First-principles data

nickel(IV) oxide (NiO2) [No. 225]
functional: PBEsol+DMFT
Sommerfeld coefficient γ: 8.181 mJ/(mol K²)

Ag3RuMg4 [No. 123]
functional: PBEsol+DMFT
Sommerfeld coefficient γ: 12.328 mJ/(mol K²)

Fe2CrCSn [P4/mmm], -1.5% uniaxial strain along [001]
functional: PBEsol+DMFT
Sommerfeld coefficient γ: 96.20 mJ/(mol K²)

CoTeBr [No. 59]
functional: PBEsol+DMFT
Sommerfeld coefficient γ: 3.504 mJ/(mol K²)

Sn2VSe6 [No. 162]
functional: PBEsol+DMFT
remark: not the ground state
Sommerfeld coefficient γ: 12.672 mJ/(mol K²)

A15 Nb3Si [Pm-3n]
functional: PBEsol+DMFT
Sommerfeld coefficient γ: 13.108 mJ/(mol K²)
measured: Sommerfeld coefficient 24 mJ/(mol K²) (A15)

Cr12IrRh3 [Fm-3]
functional: PBEsol+DMFT
Sommerfeld coefficient γ: 93.62 mJ/(mol K²)

Fe3RuTa4 [No. 123]
functional: PBEsol+DMFT
Sommerfeld coefficient γ: 74.896 mJ/(mol K²)

Cu3Rh2 [No. 139], at 4 GPa
functional: PBEsol+DMFT
Sommerfeld coefficient γ: 27.770 mJ/(mol K²)

CdTaTi2 [No. 225]
functional: PBEsol+DMFT
Sommerfeld coefficient γ: 12.720 mJ/(mol K²)

Nb2CN [No. 51]
functional: PBEsol+DMFT
Sommerfeld coefficient γ: 4.432 mJ/(mol K²)

Cu7Nb [No. 225], -1.6% biaxial strain in the (001) plane
functional: PBEsol+DMFT
Sommerfeld coefficient γ: 37.176 mJ/(mol K²)

Co2ScYMg [No. 119]
functional: PBEsol+DMFT
Sommerfeld coefficient γ: 8.595 mJ/(mol K²)

MoLaNAs [No. 129]
functional: PBEsol+DMFT
Sommerfeld coefficient γ: 7.240 mJ/(mol K²)

TiHf3C2S2 [No. 156]
functional: PBEsol+DMFT
Sommerfeld coefficient γ: 4.160 mJ/(mol K²)

Co7Ti [No. 225]
functional: PBEsol+DMFT
Sommerfeld coefficient γ: 53.752 mJ/(mol K²)

CoGe2 [I4/mcm]
functional: PBEsol+DMFT
Sommerfeld coefficient γ: 3.924 mJ/(mol K²)

Co3Ru [No. 187]
functional: PBEsol+DMFT
Sommerfeld coefficient γ: 45.04 mJ/(mol K²)

Fe2CsP2 [No. 139]
functional: PBEsol+DMFT
Sommerfeld coefficient γ: 11.235 mJ/(mol K²)

NbZrI6 [No. 162]
functional: PBEsol+DMFT
remark: doubtful: the result may owe much to the strain of another method's geometry
Sommerfeld coefficient γ: 65.968 mJ/(mol K²)

InIrFeTi [No. 216]
functional: PBEsol+DMFT
Sommerfeld coefficient γ: 2.764 mJ/(mol K²)

CuNb2Se6 [C2/m]
functional: PBEsol+DMFT
Sommerfeld coefficient γ: 10.035 mJ/(mol K²)

Zn2CoSc3 [No. 123]
functional: PBEsol+DMFT
Sommerfeld coefficient γ: 14.832 mJ/(mol K²)

rock-salt vanadium(III) nitride (VN) [No. 225]
functional: PBEsol+DMFT
Sommerfeld coefficient γ: 5.624 mJ/(mol K²)
measured: Sommerfeld coefficient 8.6 mJ/(mol K²) (B1, low-temperature specific heat)